Formula, Symmetry, Theory, Result
trigonal MnFe₂CoGe₂, "P3m1, No. 156", MACE-MPA-0 (machine-learned potential), volume of the conventional unit cell 72.19 Å³; number of atoms in the cell 6
monoclinic In₂Al₂N₃P, "Cm, No. 8", DFT (LDA), volume of the conventional unit cell 235.7 Å³; number of atoms in the cell 16
hexagonal NbNi₃Ge₂, "P6₃/mmc, No. 194", DFT (r2SCAN), volume of the conventional unit cell 154.0 Å³; number of formula units Z 2; volume per atom 12.84 Å³
InTaSe4, P-6m2, optB88-vdW, volume of the conventional unit cell (6 atoms) 145.6 Å³
tetragonal CuGa₂SbS₂, "I4̄m2, No. 119", DFT (r2SCAN), volume of the conventional unit cell (12 atoms) 262.8 Å³
orthorhombic CeRu₂CP, "Cmcm, No. 63", DFT-PBEsol, volume of the conventional unit cell 292.9 Å³; number of formula units Z 4
Li4Sr3Si2N6, C2/m, DFT (r2SCAN), volume of the conventional unit cell 365.4 Å³; number of formula units Z 2
Ba3TiO5, I4/mcm, PET-OMAD-S+D3(BJ) (machine-learned potential), volume of the conventional unit cell (Z = 4) 600.7 Å³
rhombohedral PdPt₃As₅P₃, "R3, No. 146", DFT (r2SCAN), volume of the conventional unit cell (hexagonal axes) 618.8 Å³; number of formula units Z 3; volume per atom 17.19 Å³
tetragonal NiCoSn₄, "I422, No. 97", optB86b-vdW, volume of the conventional unit cell 222.1 Å³; number of formula units Z 2
monoclinic BaCu₈In₇O₁₅F, "Cm, No. 8", hybrid DFT (HSE06), volume of the conventional unit cell 928.6 Å³; number of formula units Z 2; volume per atom 14.51 Å³
tetragonal BeAg₂SnSe₄, "I4̄, No. 82", r2SCAN+D3(BJ), volume of the conventional unit cell 385.0 Å³; number of atoms in the cell 16
Ir4SiGe, Pmn21, hybrid DFT (HSE06), volume of the conventional unit cell 164.1 Å³; number of atoms in the cell 12
cubic Y₂AuCd, "Fm3̄m, No. 225", rev-vdW-DF2, volume of the conventional unit cell 385.0 Å³; number of atoms in the cell 16
trigonal Al₃As₂Sb, "P3m1, No. 156", DFT-PBEsol, volume of the conventional unit cell 149.2 Å³; number of atoms in the cell 6; volume per atom 24.87 Å³
trigonal Al₄NP₂As, "P3m1, No. 156", SG4, volume of the conventional unit cell 290.3 Å³; number of atoms in the cell 16
tetragonal Cs₂AuMnBr₆, "I4/mmm, No. 139", DFT-PBEsol, volume of the conventional unit cell (20 atoms) 634.3 Å³; volume per atom 31.71 Å³
monoclinic BiSc₃O₆, "P2₁/c, No. 14", r2SCAN+rVV10, volume of the conventional unit cell (Z = 8) 1008 Å³
rhombohedral NbSi₂AsP₃, "R3m, No. 160", r2SCAN+rVV10, "volume of the conventional unit cell (hexagonal axes, 21 atoms) 419.4 Å³"
ScNiAs, F-43m, SCAN, volume of the conventional unit cell 192.9 Å³; number of formula units Z 4; volume per atom 16.07 Å³
tetragonal ordered In₀.₈Ga₀.₂Sb, "I4̄m2, No. 119", DFT-PBE, volume of the conventional unit cell (20 atoms) 703.8 Å³
foordite tin niobate, -, r2SCANh, volume of the conventional unit cell 465.1 Å³; number of atoms in the cell 36
cubic LiAlIr₄O₈, "F4̄3m, No. 216", MACE-MPA-0 (machine-learned potential), volume of the conventional unit cell (56 atoms) 621.5 Å³
cubic xenon (Xe), "Fm3̄m, No. 225", HSE06+D3, volume of the conventional unit cell (4 atoms) 287.3 Å³